DFT results

With HSE06, we obtain for a substitutional aluminum impurity at the germanium site (Al$_\text{Ge}$) in alpha-germanium selenide (space group #62) a charge-state transition level (+1/0) referenced to the VBM of 0.61 eV and a charge-state transition level (+1/0) under the CBM of 0.75 eV.
With r2SCAN with HSE06 band edges, we obtain for a substitutional indium impurity at the silicon site (In$_\text{Si}$) in zinc-blende silicon carbide (remark: further charges may be stable) a charge-state transition level (0/−1) referenced to the VBM of 0.59 eV and a charge-state transition level (0/−1) under the CBM of 1.64 eV.
With r2SCAN with HSE06 band edges, we obtain for a substitutional cobalt impurity at the scandium site (Co$_\text{Sc}$) in thortveitite (scandium disilicate) (space group #12) a charge-state transition level (+1/0) referenced to the VBM of 1.01 eV and a charge-state transition level (+1/0) under the CBM of 5.38 eV.
Calculations on a platinum vacancy (V$_\text{Pt}$) in rhombohedral platinum disulfide (space group #166) with r2SCAN+rVV10 with HSE06 band edges yield a charge-state transition level (+1/0) referenced to the VBM of 0.52 eV, a charge-state transition level (+1/0) under the CBM of 1.55 eV, a charge-state transition level (0/−1) referenced to the VBM of 1.63 eV, a charge-state transition level (0/−1) under the CBM of 0.44 eV, a charge-state transition level (−1/−2) referenced to the VBM of 1.81 eV and a charge-state transition level (−1/−2) under the CBM of 0.27 eV.
Calculations on a substitutional magnesium impurity at the lithium site (Mg$_\text{Li}$) in triclinic Li$_{8}$Ta$_{2}$O$_{9}$ (space group #2) (2i position, fractional coordinates 0.29, 0.63, 0.05) with r2SCAN with HSE06 band edges (remark: further charges may be stable) yield a charge-state transition level (+1/0) referenced to the VBM of 4.77 eV and a charge-state transition level (+1/0) under the CBM of 0.79 eV.
Calculations on hydrogen at an interstitial site (H$_\text{i}$) in tetragonal BaSi$_{2}$P$_{2}$ (space group #105) with HSE06 yield a charge-state transition level (+1/−1) referenced to the VBM of 0.90 eV and a charge-state transition level (+1/−1) under the CBM of 0.44 eV.
With HSE06, we obtain for a substitutional sulfur impurity at the chlorine site (S$_\text{Cl}$) in monoclinic iodine trichloride (space group #14) (crystallographic site 4e, x/a = 0.29, y/b = 0.08, z/c = 0.32) a charge-state transition level (+1/0) referenced to the VBM of 1.10 eV, a charge-state transition level (+1/0) under the CBM of 1.79 eV, a charge-state transition level (0/−1) referenced to the VBM of 1.58 eV and a charge-state transition level (0/−1) under the CBM of 1.31 eV.
With HSE06, we obtain for a substitutional carbon impurity at the nitrogen site complexed with an oxygen vacancy (C$_\text{N}$–V$_\text{O}$) in sinoite (disilicon dinitride oxide) (remark: at or just beyond a band edge in HSE06) a charge-state transition level (−2/−3) referenced to the VBM of 6.73 eV and a charge-state transition level (−2/−3) under the CBM of -0.12 eV.